Calculated properties

Crystal & Space group & Method & Result \\
\hline
YGaF$_{6}$ & #225 & r2SCAN+D3(BJ)-ATM & conventional cell volume 531.6 Å³; number of atoms in the cell 32 \\
Zn$_{2}$Lu$_{2}$AlGaSe$_{2}$Te$_{6}$ & #1 & GAM & conventional cell volume 493.6 Å³; number of formula units Z 1 \\
PbS & #71 & r2SCAN & conventional cell volume (Z = 28) 1595 Å³; volume per atom 28.48 Å³ \\
Pb3SSe2 & I4/mmm & PBEsol & conventional cell volume 330.4 Å³; number of formula units Z 2 \\
NH4Mo3S6·NH3 & P1 & r2SCAN+rVV10 & conventional cell volume 477.7 Å³; number of formula units Z 2; volume per atom 13.27 Å³ \\
rock-salt CsF & Fm-3m & r2SCAN & conventional cell volume (Z = 4) 217.2 Å³ \\
Hf3Pb & Pm-3m & PET-OMat-S (machine-learned potential) & conventional cell volume 89.72 Å³; number of atoms in the cell 4; volume per atom 22.43 Å³ \\
La$_{3}$BC$_{2}$N & #63 & r2SCAN & conventional cell volume (Z = 4) 498.1 Å³ \\
Co8Al & I4/mmm & PET-OMat-S (machine-learned potential) & conventional cell volume 199.5 Å³; number of formula units Z 2 \\
ordered SnS$_{0.75}$Te$_{0.25}$ & #38 & AM05 & conventional cell volume (16 atoms) 419.5 Å³ \\
InGaS2 & R3m & PBEsol+D3 & conventional cell volume (hexagonal axes) 272.8 Å³; number of atoms in the cell 12; volume per atom 22.73 Å³ \\
C24H27NO6 & P1 & r2SCAN+rVV10 & conventional cell volume (58 atoms) 511.0 Å³ \\
Hg6MgZnS6Se2 & Cm & LDA & conventional cell volume (32 atoms) 782.6 Å³ \\
α-Ti & - & PBEsol & conventional cell volume (2 atoms) 33.27 Å³; volume per atom 16.63 Å³ \\
InGaAlAs3 & Imm2 & r2SCAN & conventional cell volume (12 atoms) 295.1 Å³ \\
Ti$_{3}$NbAl$_{3}$ & #176 & r2SCAN & conventional cell volume (Z = 2) 228.5 Å³; volume per atom 16.32 Å³ \\
PtPdTe$_{3}$S & #156 & rVV10 & conventional cell volume (6 atoms) 144.7 Å³; volume per atom 24.11 Å³ \\
GeSb$_{2}$SeTe$_{3}$ & #44 & PBE & conventional cell volume 450.8 Å³; number of formula units Z 2 \\
Au$_{2}$RuTe$_{3}$ & #8 & r2SCAN+rVV10 & conventional cell volume 3533 Å³; number of formula units Z 26 \\
VTaO$_{4}$ & #65 & SevenNet-l3i5 (machine-learned potential) & conventional cell volume 138.4 Å³; number of formula units Z 2 \\
Al$_{3}$Ga$_{2}$N$_{3}$As$_{2}$ & #5 & HSE06 & conventional cell volume 294.1 Å³; number of atoms in the cell 20 \\
Cs$_{3}$Sb$_{2}$Br$_{9}$ & #164 & PBE & conventional cell volume (Z = 1) 573.0 Å³ \\
LiGaSi2N4 & I-4 & HSE06 & conventional cell volume 156.8 Å³; number of formula units Z 2 \\
rock-salt TaC & Fm-3m & PBEsol & conventional cell volume 87.52 Å³; number of formula units Z 4; volume per atom 10.94 Å³ \\
Ca$_{3}$Bi$_{4}$O$_{12}$ & #229 & r2SCAN & conventional cell volume 591.3 Å³; number of atoms in the cell 38 \\
β-MoGe2 & I4/mmm & RPBE & conventional cell volume (6 atoms) 93.65 Å³ \\
EuPd3S4 & Pm-3n & r2SCAN & conventional cell volume (16 atoms) 301.9 Å³ \\
Cs$_{2}$MgP$_{2}$O$_{6}$ & #166 & r2SCAN+rVV10 & conventional cell volume (hexagonal axes) 477.5 Å³; number of atoms in the cell 33; volume per atom 14.47 Å³ \\
RbInH & #166 & r2SCAN & conventional cell volume (hexagonal axes, 18 atoms) 517.5 Å³ \\
hcp Tl & - & r2SCAN & conventional cell volume (2 atoms) 60.30 Å³ \\
MgSiAs$_{2}$ & #33 & PBEsol & conventional cell volume (Z = 4) 374.6 Å³ \\
B2 RuAl & #221 & SevenNet-0 (machine-learned potential) & conventional cell volume (2 atoms) 27.19 Å³ \\